PET-OMAD-S (machine-learned potential) predicts that In2AlGa5P6Sb2 [Pm] has a conventional cell volume of 375.6 Å³, a number of formula units Z of 1 and a volume per atom of 23.47 Å³.

PET-OMAD-S (machine-learned potential) gives Al2NP [R3m] a conventional cell volume (hexagonal axes, Z = 3) of 179.4 Å³.

MACE-MPA-0 (machine-learned potential) predicts that HfTi3O8 [I-42m] has a conventional cell volume of 254.5 Å³ and a number of formula units Z of 2.

rVV10 predicts that W3SnSe4Te4 [Pmm2] has a conventional cell volume of 314.6 Å³ and a number of formula units Z of 1.

PBE+D3(BJ) predicts that Cs5RbBr6 [P-3m1] has a conventional cell volume of 567.8 Å³ and a number of atoms in the cell of 12.

DFT-r2SCAN predicts that ordered Si0.5Sn0.5 [P3m1] has a conventional cell volume of 272.2 Å³ and a number of atoms in the cell of 10.

DFT-PBEsol predicts that Fe5Ru [Cmmm] has a conventional cell volume of 138.0 Å³ and a number of atoms in the cell of 12.

r²SCAN+U predicts that AuVO4 [C2/c] has a conventional cell volume (24 atoms) of 369.6 Å³.

DFT-r2SCAN gives CaRu2Zn3 [P6/mmm] a conventional cell volume of 99.42 Å³, a number of formula units Z of 1 and a volume per atom of 16.57 Å³.

DFT-PBE gives CdHgPCl [Pmm2] a conventional cell volume of 118.1 Å³ and a number of formula units Z of 1.

PET-MAD-S 1.6 (machine-learned potential) predicts that TiTaSiGe [Cm] has a conventional cell volume (Z = 2) of 127.3 Å³.

r²SCAN+rVV10 gives ordered Sn0.5Ge0.5S0.25Se0.75 [Pm] a conventional cell volume of 199.6 Å³, a number of atoms in the cell of 8 and a volume per atom of 24.94 Å³.

DFT-PBEsol predicts that Cu2IrGa [Fm-3m] has a conventional cell volume of 205.7 Å³ and a number of formula units Z of 4.

SCAN+rVV10 predicts that Mg2BiAsP2 [P1] has a conventional cell volume (Z = 1) of 144.5 Å³.

rSCAN predicts that body-centered tetragonal ZnO has a conventional cell volume of 99.08 Å³, a number of formula units Z of 4 and a volume per atom of 12.39 Å³.

r²SCAN+rVV10 predicts that CsAuCl3 [P4/mbm] has a conventional cell volume of 287.4 Å³ and a number of formula units Z of 2.